DFT results

formula; space group; system; theory; result
AlB2P3; #156; -; DFT-r2SCAN; wavenumber of the lowest-lying optical phonon at the Brillouin zone centre (negative if imaginary) 123.2 cm⁻¹
FeCu2Sn4; #139; -; HSE03; wavenumber of the lowest-lying optical phonon at the Brillouin zone centre (negative if imaginary) -63.07 cm⁻¹
TiPd2O6; P-31m; -; vdW-DF-cx; wavenumber of the lowest-lying optical phonon at the Brillouin zone centre (negative if imaginary) 186.1 cm⁻¹
Mg2Cd2S3Se; P3m1; -; DFT-r2SCAN; "wavenumber of the lowest-lying optical phonon at the Brillouin zone centre (negative if imaginary) 33.55 cm⁻¹; κ_l,avg (300 K) 9.579 W/(m·K); 300 K lattice thermal conductivity (LTC) transverse to the c axis 11.40 W/(m·K); c-axis component of the lattice thermal conductivity tensor at 300 K 5.932 W/(m·K); isotropic average of the lattice thermal conductivity tensor at 300 K in the absence of isotopic disorder 9.954 W/(m·K)"
ScPd2CuGa2; P-3m1; -; PET-OMat-S (machine-learned potential); wavenumber of the lowest-lying optical phonon at the Brillouin zone centre (negative if imaginary) 54.08 cm⁻¹
GeO2; #14; -; DFT-PBEsol; wavenumber of the lowest-lying optical phonon at the Brillouin zone centre (negative if imaginary) 31.62 cm⁻¹
BaCu2GeS4; P3121; at 2 GPa; DFT-PBEsol; wavenumber of the lowest-lying optical phonon at the Brillouin zone centre (negative if imaginary) 47.49 cm⁻¹
L12 TiIr3; -; ε_biax = -1% in the (001) plane; DFT-PBEsol; wavenumber of the lowest-lying optical phonon at the Brillouin zone centre (negative if imaginary) 133.6 cm⁻¹
RhNi3Al4; #229; -; PET-OMat-S (machine-learned potential); wavenumber of the lowest-lying optical phonon at the Brillouin zone centre (negative if imaginary) 108.9 cm⁻¹
Ba2In2O5; P21/c; on the lattice of Ba2Bi2O5; DFT-HSE06; wavenumber of the lowest-lying optical phonon at the Brillouin zone centre (negative if imaginary) -82.02 cm⁻¹
Mg2YSi2; #123; -; HSEsol; wavenumber of the lowest-lying optical phonon at the Brillouin zone centre (negative if imaginary) 150.9 cm⁻¹
K2NaLiZn2O4; Cm; on the lattice of Rb2NaLiZn2O4; DFT-r2SCAN; "wavenumber of the lowest-lying optical phonon at the Brillouin zone centre (negative if imaginary) 58.85 cm⁻¹; average electronic part of the relative permittivity 3.186; orientationally averaged refractive index in the long-wavelength limit 1.785"
InAl4As4Sb; R3m; -; DFT-PBEsol; "wavenumber of the lowest-lying optical phonon at the Brillouin zone centre (negative if imaginary) 37.46 cm⁻¹; κ_l,avg (300 K) 20.25 W/(m·K); 300 K lattice thermal conductivity (LTC) transverse to the c axis 24.66 W/(m·K); isotropic average of the lattice thermal conductivity tensor at 300 K in the absence of isotopic disorder 20.37 W/(m·K)"
BaAuO2; #194; applied [0001]–[11-20] shear of +2.25%; DFT-PBEsol; wavenumber of the lowest-lying optical phonon at the Brillouin zone centre (negative if imaginary) 27.24 cm⁻¹
Zn2ScPd2; #12; lattice fixed to that of Mg2ScPd2; DFT-PBEsol; wavenumber of the lowest-lying optical phonon at the Brillouin zone centre (negative if imaginary) 44.18 cm⁻¹
Al2SnTe; #122; -; DFT (LDA); wavenumber of the lowest-lying optical phonon at the Brillouin zone centre (negative if imaginary) 54.24 cm⁻¹
Mn3ZnC; #221; -; DFT-PBEsol; wavenumber of the lowest-lying optical phonon at the Brillouin zone centre (negative if imaginary) 176.7 cm⁻¹
HfZrSe3Te; #156; under uniaxial strain of -2.25% in the [1-100] direction; rev-vdW-DF2; wavenumber of the lowest-lying optical phonon at the Brillouin zone centre (negative if imaginary) 25.03 cm⁻¹
K2NaInBr4; #10; -; DFT-HSE06; wavenumber of the lowest-lying optical phonon at the Brillouin zone centre (negative if imaginary) 36.18 cm⁻¹
cubic BAs; #216; uniaxial strain ∥ [001]: +3%, transverse dimensions constant; PET-MAD-S 1.6 (machine-learned potential); wavenumber of the lowest-lying optical phonon at the Brillouin zone centre (negative if imaginary) 653.3 cm⁻¹
AcCuSeO6; P312; on the lattice of AcCuTeO6; DFT-PBEsol; wavenumber of the lowest-lying optical phonon at the Brillouin zone centre (negative if imaginary) 89.65 cm⁻¹
Ta5V; #123; under uniaxial strain of +3% in the [110] direction; rev-vdW-DF2; wavenumber of the lowest-lying optical phonon at the Brillouin zone centre (negative if imaginary) 50.32 cm⁻¹
ordered Mg0.25Zn0.75S; #12; -; DFT-PBEsol; wavenumber of the lowest-lying optical phonon at the Brillouin zone centre (negative if imaginary) -29.25 cm⁻¹
Sc4HfRu; #123; -; DFT-PBEsol; "wavenumber of the lowest-lying optical phonon at the Brillouin zone centre (negative if imaginary) 58.45 cm⁻¹; 300 K lattice-scattering resistivity in the basal plane 69.45 μΩ-cm; phonon contribution to the c-axis resistivity at 300 K 88.05 μΩ-cm; EPC constant λ 0.611; mean free path l_e of conduction electrons at 300 K 2.716 nm"